{"compound": "thallium lead bromide Tl6PbBr8", "space_group": "R-3, No. 148", "method": "r²SCAN+rVV10", "cell volume per atom [A^3/atom]": 35.1}
{"compound": "As2OSeS", "space_group": "P1", "method": "r2SCAN", "remark": "doubtful: the cells may differ in a second way, such as a distortion that only some of them made, so their differences needn't come from the stated change", "cell volume per atom [A^3/atom]": 23.0}
{"compound": "Ag2MnGeS4", "space_group": "I-42m, No. 121", "method": "r2SCAN", "cell volume per atom [A^3/atom]": 22.1}
{"compound": "barium zirconium phosphide Ba5Zr2P3", "space_group": "I4/mmm, No. 139", "method": "r2SCAN", "cell volume per atom [A^3/atom]": 38.9}
{"compound": "lithium gold gallium telluride LiAuGa2Te4", "space_group": "P-4m2, No. 115", "method": "r²SCAN+rVV10", "cell volume per atom [A^3/atom]": 29.5}
{"compound": "cesium sodium germanide CsNaGe2", "space_group": "P21/c, No. 14", "method": "r2SCAN", "cell volume per atom [A^3/atom]": 32.3}
{"compound": "Ca2Sc2Bi2S", "space_group": "I4/mmm", "method": "r²SCAN+rVV10", "cell volume per atom [A^3/atom]": 27.2}
{"compound": "thallium titanium fluoride TlTiF5", "space_group": "Imma, No. 74", "method": "r2SCAN", "cell volume per atom [A^3/atom]": 17.2}